## hexagonal Re₄OsC₂ in P6₃/mmc
r²SCAN, for its lowest face results
surface formation energy per unit area: 3.55 J m⁻²
WF: 4.88 eV

## rhombohedral La₄IrCu₂Si₃HCl in R3m
PBEsol, for its lowest face results
surface formation energy per unit area: 0.46 J m⁻²
WF: 3.39 eV

## tetragonal ZrNbGa₆ in P4/mmm
r²SCAN, for its lowest face results
surface formation energy per unit area: 1.36 J m⁻²
WF: 4.47 eV